Simulation summary

crystal	space group	theory	theoretical energy gap of the photodiode's absorbing layer [eV]
TaSr5N5	No. 57	HSE06, with r2SCAN's spin-orbit correction	2.06
Cu2WSe4	I-42m	HSE06, with r2SCAN's spin-orbit correction	1.91